Computed values

We ran r2SCAN meta-GGA on Au17 Ca2 (R3̄m, no. 166) and found that its unscreened free-carrier plasma energy ħω_p is 4.70 eV, its lowest unscreened intraband plasma energy over electric-field directions is 3.82 eV, its plasmonic quality factor −ε_1/ε_2 at 633 nm is 1.4, its solar absorptance at zero transmittance is 30 %, its visible transmittance T_vis at a film thickness of 10 nm is 43 % and its width of the hyperbolic region is 0.00 eV.
When Ca2 Pd1 Sn3 (Cm, no. 8) is calculated with r2SCAN meta-GGA, the unscreened free-carrier plasma energy ħω_p is 3.14 eV, the lowest unscreened intraband plasma energy over electric-field directions is 2.63 eV, the energy of the lowest plasmon mode is 12.69 eV, the solar absorptance at zero transmittance is 43 %, the visible transmittance T_vis at a film thickness of 10 nm is 22 % and the width of the hyperbolic region is 0.00 eV.
We ran r2SCAN+rVV10 on Br4 O1 Re1 (I4/m, no. 87) and found that its unscreened free-carrier plasma energy ħω_p is 0.71 eV, its solar absorptance at zero transmittance is 61 %, its width of the hyperbolic region is 1.07 eV and its absorptive part ε_2 of the interband dielectric function averaged from 800 to 2500 nm is 8.8.
When Cu3 Mg1 Pd4 (P4/mmm, no. 123) is calculated with r2SCAN meta-GGA, the unscreened free-carrier plasma energy ħω_p is 5.69 eV, the lowest unscreened intraband plasma energy over electric-field directions is 5.56 eV, the plasmonic quality factor −ε_1/ε_2 at 633 nm is 0.47, the solar absorptance at zero transmittance is 37 %, the visible transmittance T_vis at a film thickness of 10 nm is 26 % and the width of the hyperbolic region is 0.00 eV.